Calculated properties

Sr2Pd3MgBi4 in P-4m2; GGA-PBEsol (remark: doubtful); N(E) within ~0.2 eV of EF: 0.337 states/eV per atom
CuMgO2 in Cmme, #67, uniaxial [010] strain of +1.5%; GGA-PBEsol; N(E) within ~0.2 eV of EF: 0.256 states/eV per atom; strain energy: 1.378 meV per atom; longitudinal stress in uniaxial tension (+) or compression (−): 3.043 GPa
CaHfPt2 in P4/mmm, #123; AM05; N(E) within ~0.2 eV of EF: 0.522 states/eV per atom; average Fermi velocity: 5.684 10⁵ m/s
Al4FeRu3 in P4/mmm, #123, in the unit cell of FeNi3Al4; HSE; N(E) within ~0.2 eV of EF: 0.250 states/eV per atom; spin polarization around the Fermi energy: 0.10 %; highest spin moment of any atom: 2.453 μ_B